Formula	Space group	Method	Result
LaFePtSi₂	I4̄m2, tetragonal	RPBE	conventional cell volume 175.5 Å³; number of formula units Z 2; volume per atom 17.55 Å³
Ti2W2GeSi	P4mm	DFT (LDA)	volume of the unit cell (6 atoms) 91.85 Å³